First-principles data

Calculations on CrRh₂ (I4/mmm) with r²SCAN yield a hull distance of 38 meV atom⁻¹, a cohesion energy of 4.90 eV/atom, a DOS at the Fermi level of 0.99 per eV per atom, an unrenormalized Sommerfeld coefficient γ_0 of 7.05 mJ/(mol K²) and a mass density of 10.56 g/cc.
With PET-MAD, harmonic, at constant volume, on a structure that the potential relaxed and DFT didn't, we obtain for BaBiSbSe₂ (P2₁/m) a harmonic phonon heat capacity at 298 K calculated with a machine-learned potential of 122.0 J/(mol K).
Calculations on ScZr (Pnma) with r²SCAN yield a hull distance of 16 meV atom⁻¹, a cohesion energy of 4.85 eV/atom, a DOS at the Fermi level of 1.06 per eV per atom, an unrenormalized Sommerfeld coefficient γ_0 of 5.02 mJ/(mol K²) and a mass density of 4.74 g/cc.
Calculations on Ca₃Rh₉Sn₃Si₂ (P-62m) with r²SCAN yield a hull distance of 0.0 meV atom⁻¹, a cohesion energy of 5.11 eV/atom, a DOS at the Fermi level of 0.36 per eV per atom, an unrenormalized Sommerfeld coefficient γ_0 of 14.4 mJ/(mol K²), a mass density of 8.44 g/cc and an E_form (SOC) of -0.731 eV/atom.
Calculations on PtCo₄ (I4/m) with PBEsol+DMFT yield a Sommerfeld parameter γ of 66.50 mJ/(mol K²).
Calculations on CoPt₄Ni (P4/mmm) ([100] axis strained by +2.25%, remaining dimensions unchanged) with PBEsol+DMFT yield a Sommerfeld parameter γ of 76.20 mJ/(mol K²).
With r²SCAN, we obtain for CuZn6Ga (P4/mmm) a hull distance of 74 meV atom⁻¹, a cohesion energy of 1.92 eV/atom, a DOS at the Fermi level of 0.28 per eV per atom, an unrenormalized Sommerfeld coefficient γ_0 of 5.36 mJ/(mol K²) and a mass density of 7.71 g/cc.
Calculations on Sc₃ZrTi₂Co₆ (Cmmm) with PBEsol+DMFT yield a Sommerfeld parameter γ of 50.60 mJ/(mol K²).
When NbCoSb (F-43m) is measured, the density is 8.844 g/cm³ (half-Heusler, polycrystal, from lattice constant, hot pressed at 900 C, X-ray density). With r²SCAN, we obtain for half-Heusler NbCoSb a hull distance of 159 meV atom⁻¹, a cohesion energy of 4.76 eV/atom, a DOS at the Fermi level of 1.14 per eV per atom, an unrenormalized Sommerfeld coefficient γ_0 of 8.07 mJ/(mol K²), a mass density of 8.64 g/cc and an E_form (SOC) of -0.194 eV/atom.
Calculations on Cu₃Al:Co,Sb (4 Co_Cu per 18 Cu sites, 2 Sb_Al per 6 Al sites) with r²SCAN (remark: it fails the test of stability) yield a (V_compound − V_elements)/V_elements of -8.51 %, an enthalpy of formation of -0.0512 eV/atom and an E_hull (compound itself excluded from the hull) of 0.13 eV/atom.
With PBEsol+DMFT, we obtain for C11b Cr₂Al (I4/mmm) (+1% uniaxial strain parallel to [001]) a Sommerfeld parameter γ of 9.888 mJ/(mol K²).
When SrB4O7 (Pmn21) is measured, the standard entropy is 144.3 J/(mol K) (orthorhombic, 298 K). Calculations on SrB4O7 (Pmn21) with r²SCAN yield an entropy of lattice vibrations at 50 K of 5 J/(mol K), an entropy of lattice vibrations at 100 K of 23 J/(mol K), an entropy of lattice vibrations at 200 K of 70 J/(mol K), an entropy of lattice vibrations at 298 K of 120 J/(mol K), an entropy of lattice vibrations at 600 K of 259 J/(mol K) and an entropy of lattice vibrations at 1000 K of 391 J/(mol K).